Computed values

Within HSE06 with spin–orbit coupling, electrons in In4Te3 (space group Pnnm) is found to have a S at carrier concentration 1e+18 cm⁻³ and T = 600 K of -396 uV/K, a S at carrier concentration 1e+19 cm⁻³ and T = 600 K of -245 uV/K, a S at carrier concentration 1e+20 cm⁻³ and T = 600 K of -156 uV/K and a S at carrier concentration 1e+21 cm⁻³ and T = 600 K of -54 uV/K. N-type carriers in orthorhombic AgAlSeS (space group No. 24) was studied in HSE06 with spin–orbit coupling, where its S at carrier concentration 1e+18 cm⁻³ and T = 600 K equals -384 uV/K, its S at carrier concentration 1e+19 cm⁻³ and T = 600 K equals -196 uV/K and its S at carrier concentration 1e+20 cm⁻³ and T = 600 K equals -63 uV/K. Holes in MnAlSi (space group I4mm) was studied in r2SCAN with spin–orbit coupling (remark: The undoped crystal's own electrons and holes change the coefficient by 10 μV/K or more up to 10¹⁸ per cm³ at 600 K and up to 10¹⁹ at 900 K, and the second set's often at heavier doping and lower temperature too. Those values, of which some even have their sign reversed, hang on the gap, and on giving electrons and holes the same relaxation time. HSE06 gives these bands a gap of 2.00 eV), where its S at carrier concentration 1e+18 cm⁻³ and T = 600 K equals 675 uV/K, its S at carrier concentration 1e+19 cm⁻³ and T = 600 K equals 513 uV/K, its S at carrier concentration 1e+20 cm⁻³ and T = 600 K equals 316 uV/K and its S at carrier concentration 1e+21 cm⁻³ and T = 600 K equals 140 uV/K. N-type carriers in monoclinic Cd2Zn2Te3Se (space group No. 5) was studied in r2SCAN with spin–orbit coupling, where its S at carrier concentration 1e+18 cm⁻³ and T = 600 K equals -299 uV/K and its S at carrier concentration 1e+19 cm⁻³ and T = 600 K equals -129 uV/K. N-type carriers in monoclinic YPO4 (yttrium phosphate) (space group No. 14) was studied in r2SCAN with spin–orbit coupling, where its S at carrier concentration 1e+18 cm⁻³ and T = 600 K equals -730 uV/K, its S at carrier concentration 1e+19 cm⁻³ and T = 600 K equals -532 uV/K, its S at carrier concentration 1e+20 cm⁻³ and T = 600 K equals -338 uV/K and its S at carrier concentration 1e+21 cm⁻³ and T = 600 K equals -163 uV/K. Within HSE06 with spin–orbit coupling, n-type carriers in monoclinic LiYW2O8 (lithium yttrium tungstate) (space group No. 13) (remark: The electrons are so heavy that they may hop rather than move in bands, which the calculation assumes) is found to have a S at carrier concentration 1e+18 cm⁻³ and T = 600 K of -778 uV/K, a S at carrier concentration 1e+19 cm⁻³ and T = 600 K of -580 uV/K, a S at carrier concentration 1e+20 cm⁻³ and T = 600 K of -382 uV/K and a S at carrier concentration 1e+21 cm⁻³ and T = 600 K of -186 uV/K. Electrons in Ba4As2S (space group I-42d) was studied in r2SCAN with spin–orbit coupling, where its S at carrier concentration 1e+18 cm⁻³ and T = 600 K equals -595 uV/K, its S at carrier concentration 1e+19 cm⁻³ and T = 600 K equals -398 uV/K, its S at carrier concentration 1e+20 cm⁻³ and T = 600 K equals -209 uV/K and its S at carrier concentration 1e+21 cm⁻³ and T = 600 K equals -67 uV/K. Within r2SCAN with spin–orbit coupling, p-type conduction in orthorhombic NaLi2AsO4 (space group No. 31) (remark: The holes are so heavy that they may hop rather than move in bands, which the calculation assumes) is found to have a S at carrier concentration 1e+18 cm⁻³ and T = 600 K of 852 uV/K, a S at carrier concentration 1e+19 cm⁻³ and T = 600 K of 654 uV/K, a S at carrier concentration 1e+20 cm⁻³ and T = 600 K of 456 uV/K and a S at carrier concentration 1e+21 cm⁻³ and T = 600 K of 264 uV/K. Within HSE06 with spin–orbit coupling, p-type conduction in triclinic BaSc2(SeO3)4 (space group No. 2) is found to have a S at carrier concentration 1e+18 cm⁻³ and T = 600 K of 706 uV/K, a S at carrier concentration 1e+19 cm⁻³ and T = 600 K of 508 uV/K, a S at carrier concentration 1e+20 cm⁻³ and T = 600 K of 312 uV/K and a S at carrier concentration 1e+21 cm⁻³ and T = 600 K of 129 uV/K. N-type carriers in orthorhombic YIrGe2 (space group No. 71) was studied in HSE06 with spin–orbit coupling, where its S at carrier concentration 1e+18 cm⁻³ and T = 600 K equals -10 uV/K, its S at carrier concentration 1e+19 cm⁻³ and T = 600 K equals -10 uV/K, its S at carrier concentration 1e+20 cm⁻³ and T = 600 K equals -10 uV/K and its S at carrier concentration 1e+21 cm⁻³ and T = 600 K equals -9 uV/K. N-type carriers in monoclinic Ca4SiN4 (space group No. 14) was studied in HSE06 with spin–orbit coupling, where its S at carrier concentration 1e+18 cm⁻³ and T = 600 K equals -500 uV/K, its S at carrier concentration 1e+19 cm⁻³ and T = 600 K equals -305 uV/K and its S at carrier concentration 1e+20 cm⁻³ and T = 600 K equals -132 uV/K. N-type carriers in tetragonal Cd2OSe (space group No. 122) was studied in r2SCAN with spin–orbit coupling (remark: The undoped crystal's own electrons and holes change the coefficient by 10 μV/K or more up to 10¹⁸ per cm³ at 600 K and up to 10¹⁹ at 900 K, and the second set's often at heavier doping and lower temperature too. Those values hang on the gap, and on giving electrons and holes the same relaxation time. r2SCAN usually makes a gap too narrow. HSE06 gives these bands a gap of 0.81 eV), where its S at carrier concentration 1e+18 cm⁻³ and T = 600 K equals -191 uV/K and its S at carrier concentration 1e+19 cm⁻³ and T = 600 K equals -107 uV/K. P-type conduction in tetragonal ZnInGaSe4 (space group No. 82) was studied in HSE06 with spin–orbit coupling, where its S at carrier concentration 1e+18 cm⁻³ and T = 600 K equals 615 uV/K, its S at carrier concentration 1e+19 cm⁻³ and T = 600 K equals 418 uV/K, its S at carrier concentration 1e+20 cm⁻³ and T = 600 K equals 233 uV/K and its S at carrier concentration 1e+21 cm⁻³ and T = 600 K equals 96 uV/K. P-type conduction in chalcopyrite cadmium germanium phosphide (space group No. 122) was studied in HSE06 with spin–orbit coupling, where its S at carrier concentration 1e+18 cm⁻³ and T = 600 K equals 556 uV/K, its S at carrier concentration 1e+19 cm⁻³ and T = 600 K equals 365 uV/K, its S at carrier concentration 1e+20 cm⁻³ and T = 600 K equals 205 uV/K and its S at carrier concentration 1e+21 cm⁻³ and T = 600 K equals 91 uV/K. P-type conduction in monoclinic Li4Sr3Si2N6 (space group No. 12) was studied in r2SCAN with spin–orbit coupling, where its S at carrier concentration 1e+18 cm⁻³ and T = 600 K equals 660 uV/K, its S at carrier concentration 1e+19 cm⁻³ and T = 600 K equals 462 uV/K, its S at carrier concentration 1e+20 cm⁻³ and T = 600 K equals 266 uV/K and its S at carrier concentration 1e+21 cm⁻³ and T = 600 K equals 94 uV/K. P-type conduction in tetragonal Ca4P2Te (space group No. 122) was studied in r2SCAN with spin–orbit coupling, where its S at carrier concentration 1e+18 cm⁻³ and T = 600 K equals 555 uV/K, its S at carrier concentration 1e+19 cm⁻³ and T = 600 K equals 359 uV/K, its S at carrier concentration 1e+20 cm⁻³ and T = 600 K equals 181 uV/K and its S at carrier concentration 1e+21 cm⁻³ and T = 600 K equals 71 uV/K. N-type carriers in monoclinic AgGa(SeO4)2 (space group No. 12) was studied in r2SCAN with spin–orbit coupling, where its S at carrier concentration 1e+18 cm⁻³ and T = 600 K equals -475 uV/K, its S at carrier concentration 1e+19 cm⁻³ and T = 600 K equals -280 uV/K and its S at carrier concentration 1e+20 cm⁻³ and T = 600 K equals -111 uV/K. N-type carriers in monoclinic Lu2Si2O7 (lutetium pyrosilicate) (space group No. 12) was studied in r2SCAN with spin–orbit coupling, where its S at carrier concentration 1e+18 cm⁻³ and T = 600 K equals -491 uV/K, its S at carrier concentration 1e+19 cm⁻³ and T = 600 K equals -295 uV/K and its S at carrier concentration 1e+20 cm⁻³ and T = 600 K equals -122 uV/K. Within HSE06 with spin–orbit coupling, electrons in SnN2S2 (space group C2/m) is found to have a S at carrier concentration 1e+18 cm⁻³ and T = 600 K of -658 uV/K, a S at carrier concentration 1e+19 cm⁻³ and T = 600 K of -459 uV/K, a S at carrier concentration 1e+20 cm⁻³ and T = 600 K of -262 uV/K and a S at carrier concentration 1e+21 cm⁻³ and T = 600 K of -76 uV/K. Within HSE06 with spin–orbit coupling, electrons in ZrGeTeSe3 (space group Cmc21) is found to have a S at carrier concentration 1e+18 cm⁻³ and T = 600 K of -586 uV/K, a S at carrier concentration 1e+19 cm⁻³ and T = 600 K of -389 uV/K, a S at carrier concentration 1e+20 cm⁻³ and T = 600 K of -205 uV/K and a S at carrier concentration 1e+21 cm⁻³ and T = 600 K of -62 uV/K. Within r2SCAN with spin–orbit coupling, n-type carriers in tetragonal Pt3Sb (space group No. 139) (remark: The undoped crystal's own electrons and holes change the coefficient by 10 μV/K or more up to 10²¹ per cm³ at 300 K, up to 10²¹ at 600 K and up to 10²¹ at 900 K, and the second set's often at heavier doping and lower temperature too. Those values hang on the overlap, and on giving electrons and holes the same relaxation time. HSE06 gives these bands no gap) is found to have a S at carrier concentration 1e+18 cm⁻³ and T = 600 K of -8 uV/K, a S at carrier concentration 1e+19 cm⁻³ and T = 600 K of -8 uV/K, a S at carrier concentration 1e+20 cm⁻³ and T = 600 K of -8 uV/K and a S at carrier concentration 1e+21 cm⁻³ and T = 600 K of -9 uV/K. N-type carriers in tetragonal SrS2 (strontium disulfide) (space group No. 140) was studied in HSE06 with spin–orbit coupling, where its S at carrier concentration 1e+18 cm⁻³ and T = 600 K equals -682 uV/K, its S at carrier concentration 1e+19 cm⁻³ and T = 600 K equals -484 uV/K, its S at carrier concentration 1e+20 cm⁻³ and T = 600 K equals -291 uV/K and its S at carrier concentration 1e+21 cm⁻³ and T = 600 K equals -129 uV/K. Within HSE06 with spin–orbit coupling, n-type carriers in monoclinic Li3Ba2NbN4 (space group No. 15) is found to have a S at carrier concentration 1e+18 cm⁻³ and T = 600 K of -740 uV/K, a S at carrier concentration 1e+19 cm⁻³ and T = 600 K of -541 uV/K, a S at carrier concentration 1e+20 cm⁻³ and T = 600 K of -343 uV/K and a S at carrier concentration 1e+21 cm⁻³ and T = 600 K of -150 uV/K. Holes in SrMgO2 (space group Pnma) was studied in r2SCAN with spin–orbit coupling, where its S at carrier concentration 1e+18 cm⁻³ and T = 600 K equals 792 uV/K, its S at carrier concentration 1e+19 cm⁻³ and T = 600 K equals 594 uV/K, its S at carrier concentration 1e+20 cm⁻³ and T = 600 K equals 395 uV/K and its S at carrier concentration 1e+21 cm⁻³ and T = 600 K equals 199 uV/K.